Simulation summary

compound & space group & system & functional & remark & result \\
\hline
Cu$_2$MnSiSe$_4$ & I$\bar{4}$2m, No. 121 & in the unit cell of Cu$_2$CdSiSe$_4$ & HSE06 & - & lowest optical phonon at the zone centre (negative if imaginary) 60.04 cm⁻¹ \\
CaAgAsO$_4$ & I$\bar{4}$, No. 82 & substitutional Sr on the Ca site, 1 out of 4 & r2SCAN & - & lattice constant a 5.701 Å; lattice constant c 7.778 Å; mean distance from the doped site to its 4 nearest neighbours 2.414 Å; change in volume per atom 1.358 % \\
half-Heusler titanium cobalt antimonide & F$\bar{4}$3m, No. 216 & H in an interstitial position & r²SCAN with HSE06 band edges & - & transition level above valence band (+1/0) 1.37 eV; transition level below conduction band (+1/0) 0.03 eV; transition level above valence band (0/-1) 1.39 eV; transition level below conduction band (0/-1) 0.02 eV \\
C$_{10}$H$_{11}$Cl$_4$GaN$_2$ & Cmc2$_1$, No. 36 & - & r²SCAN+rVV10 & - & volume 13 Å³/atom \\
MnIn$_2$Se$_2$S$_2$ & C2, No. 5 & - & r²SCAN+rVV10 & - & electron density of states mass 0.25 m_e; effective density of conduction states at 300 K 3.2e+18 per cm³; distance to the next conduction band of its spin 0.78 eV; hole mass 1.7 m_e; hole density of states mass 2.6 m_e; effective density of valence states at 300 K 1e+20 per cm³ \\
amorphous SiO$_{1.43}$N$_{0.38}$ & - & - & r²SCAN+rVV10 & a learned potential made the glass; this method failed its lab check; its conductivities tend to be low & Allen-Feldman thermal conductivity (100 K) 0.418 W/(m K); Allen-Feldman thermal conductivity (150 K) 0.605 W/(m K); Allen-Feldman thermal conductivity (200 K) 0.740 W/(m K); Allen-Feldman thermal conductivity (250 K) 0.840 W/(m K); Allen-Feldman thermal conductivity (400 K) 1.02 W/(m K); Allen-Feldman thermal conductivity (500 K) 1.09 W/(m K) \\
Cr$_2$AlC (0001)/BaSiO$_3$ (001) & - & - & r²SCAN+rVV10 & - & shortest distance across 2.14 Å; interface dipole 3.53 eV \\
LiZrCu$_4$ & F$\bar{4}$3m, No. 216 & - & r2SCAN & - & net moment 0.0 μB/atom \\
Mg$_6$In$_2$N & Fm$\bar{3}$m, No. 225 & - & r2SCAN & - & states at the Fermi level 0.39 per eV per atom \\
Li$_6$TlPb$_8$Cl$_{24}$ & C2, No. 5 & - & HSEsol & - & theoretical band gap 2.6 eV \\
Ti$_{10}$PdSb$_5$ & I422, No. 97 & - & r2SCAN & - & field gradient Vzz (Pd) 4.74 ×10²¹ V/m²; field gradient's asymmetry (Pd) 0.00; quadrupole coupling size (Pd) 75.6 MHz; highest NQR line (Pd) 22.7 MHz \\
BaAlGeH & P3m1, No. 156 & - & r2SCAN & - & electron Frohlich coupling 0.362; electron polaron binding 13 meV; electron polaron mass 0.34 m_e; hole Frohlich coupling 0.513; hole polaron binding 19 meV; hole polaron mass 0.80 m_e \\
Sr3AlO4F & I4/mcm & La substituting for Sr (10-fold site), 1 in 12 & WC & doubtful: the moment doesn't fit the electron count, so bands are partly filled on this k-mesh & theoretical widest gap near the Fermi level 4.115 eV; theoretical gap between filled and empty levels 0.000 eV \\
GaGe & P4/nmm, No. 129 & - & HSE06 & - & theoretical band gap 0.0 eV \\
CsReF$_6$ & R$\bar{3}$, No. 148 & - & r²SCAN and HSE06 & - & strongest infrared line 599 cm-1; strongest infrared line's intensity 946 km/mol; total infrared intensity 1689 km/mol; highest polar longitudinal frequency 664 cm-1 \\
KMgP & P4/nmm, No. 129 & - & PBEsol & - & volume 25 Å³/atom \\
InGa$_6$As$_7$ & R3m, No. 160 & - & PET-OMAD-S (machine-learned potential) & - & lowest optical phonon at the zone centre (negative if imaginary) 29.16 cm⁻¹; mean lattice thermal conductivity at 300 K 15.65 W/(m K); lattice thermal conductivity across the c axis at 300 K 17.27 W/(m K); lattice thermal conductivity along the c axis at 300 K 12.41 W/(m K); mean lattice thermal conductivity at 300 K with a single isotope of each element 15.81 W/(m K) \\
V$_3$Mn$_2$Co & P4/mmm, No. 123 & - & PBEsol & - & energy of formation -0.2 eV/atom \\
RuNbO$_4$ & I4$_1$md, No. 109 & - & HSE06 & - & electron mass in the lightest direction 0.72 m_e; electron mass in the heaviest direction 8.3 m_e; electron density of states mass 1.5 m_e; effective density of conduction states at 300 K 4.6e+19 per cm³; hole mass 1.7 m_e; hole mass in the lightest direction 1.4 m_e \\
Zr6C2ON3 & C2/m & - & r2SCAN & - & elastic constant (C46) 25.2 GPa \\
AlNb$_2$O$_6$ & P4$_2$/mnm, No. 136 & - & r2SCAN & - & volume 11 Å³/atom \\
Sr$_2$Cu$_4$BiAs$_3$ & P$\bar{4}$m2, No. 115 & - & r2SCAN & - & interband ε2 (3 eV) 16; interband ε2 (5 eV) 7.6 \\
Ca$_4$AuBiO & I4mm, No. 107 & - & r²SCAN+rVV10 & - & field gradient Vzz (Bi) 9.18 ×10²¹ V/m²; field gradient's asymmetry (Bi) 0.00; quadrupole coupling size (Bi) 93.7 MHz; highest NQR line (Bi) 15.6 MHz; field gradient Vzz (O) 1.81 ×10²¹ V/m²; field gradient's asymmetry (O) 0.00 \\
KPrO2 & R-3m & - & r2SCAN & - & rms displacement along one axis at 298 K (K) 0.118 Å; rms displacement along one axis at 298 K (Pr) 0.074 Å; rms displacement along one axis at 298 K (O) 0.088 Å \\